Ga₂Tl₂S₃Te (P3m1), under 1.5 GPa | rVV10 | lowest zone-centre optic mode frequency (negative when imaginary) 19.76 cm⁻¹
Ba8PN2 (C2/m) | r2SCAN+rVV10 | bulk modulus B 8 GPa
RbBTiO₄ (F-43m) | r2SCAN | heat of formation -2.85 eV per atom
RhZrHfSc (P4mm) | r2SCAN | EFG Vzz (Rh) -1.23 ×10²¹ V/m² | ηQ(Rh) 0.00
MgHf (P4/nmm) | r2SCAN | bulk modulus B 65 GPa
SrZnSi (P63/mmc) | r2SCAN | L* 75 | a* coordinate in CIELAB color space -4 | CIELAB b* 13 | C* value in CIELAB color space 14
AgNaF₂ (P2₁/m), [100] axis strained uniaxially by -1% | GW (G0W0 from HSE06) | calculated VBM–CBM gap 3.88 eV
B20 nickel monosilicide, Cr replacing Si, site fraction 1/16 | r2SCAN | a 4.473 Å | avg. dopant–NN distance (7 neighbors) 2.556 Å | atomic volume change ΔΩ/Ω0 0.533 %